Simulation summary

V$_3$As in Pm$\bar{3}$n, using the V$_3$P cell parameters by GGA-PBEsol (remark: without LO-TO splitting) -> highest optical phonon frequency at Γ 356 cm⁻¹
silver orthoborate in R$\bar{3}$c by r²SCAN (remark: without LO-TO splitting) -> highest optical phonon frequency at Γ 1238 cm⁻¹
PtNi2CuAl4 in P4mm by MACE-MPA-0 (machine-learned potential) (remark: without LO-TO splitting) -> highest optical phonon frequency at Γ 338 cm⁻¹
PdSn2 in Fm-3m by GGA-PBEsol (remark: without LO-TO splitting) -> highest optical phonon frequency at Γ 143 cm⁻¹